Task: estimate the r2SCAN+rVV10 result for Ag<sub>3</sub>ZrNbS<sub>5</sub> [Pc, #7].
Answer: net moment 0.00 μB per formula unit

Q: What does r2SCAN+rVV10 give for Na<sub>2</sub>Ga<sub>4</sub>O<sub>7</sub> [P-31m, #162]?
A: The net moment is 0.00 μB per formula unit.

Task: estimate the r2SCAN result for Ti<sub>4</sub>NiCd [P4/mmm, #123].
Answer: net moment 0.00 μB per formula unit

Task: estimate the TASK result for HoCsS<sub>2</sub> [R-3m, #166] (remark: not the ground state).
Answer: net moment 4.0 μB per formula unit

Task: estimate the r2SCAN result for Ti<sub>2</sub>Nb<sub>3</sub>Fe<sub>10</sub>Sn<sub>5</sub> [Imm2, #44].
Answer: net moment 0.00 μB per formula unit

Q: What does BEEF-vdW give for CaMn2O5 [Pmmn] (remark: not the ground state)?
A: The net moment is 6.0 μB per formula unit.

Q: What does LDA give for IrCuO<sub>4</sub> [Cmmm, #65]?
A: The net moment is 0.42 μB per formula unit.

Task: estimate the LDA+U result for BaMn2O3 [Cmmm] (remark: another spin order may be lower).
Answer: net moment 8.68 μB per formula unit

Q: What does r2SCAN give for BaCa [Pm-3m, #221]?
A: The net moment is 0.00 μB per formula unit.

Q: What does r2SCAN give for Ba2AuTl [P4/mmm]?
A: The net moment is 0.00 μB per formula unit.

Task: estimate the r2SCAN result for Ta<sub>5</sub>Zn<sub>18</sub> [I4mm, #107].
Answer: net moment 0.00 μB per formula unit

Q: What does LDA give for Cs<sub>2</sub>VO<sub>2</sub>(AsO<sub>4</sub>) [Pmc2<sub>1</sub>, #26]?
A: The net moment is 0.00 μB per formula unit.

Task: estimate the r2SCAN result for Sc<sub>2</sub>Pd<sub>4</sub>PbGe [P4/mmm, #123].
Answer: net moment 0.00 μB per formula unit

Q: What does N12 give for Ag<sub>2</sub>MnSnS<sub>4</sub> [I-42m, #121]?
A: The net moment is 0.00 μB per formula unit.

Task: estimate the r2SCAN+rVV10 result for arsenopyrite-type RuSbTe.
Answer: net moment 0.00 μB per formula unit

Q: What does PBE give for Co<sub>2</sub>Cu [C2/m, #12] (remark: another spin order may be lower)?
A: The net moment is 3.18 μB per formula unit.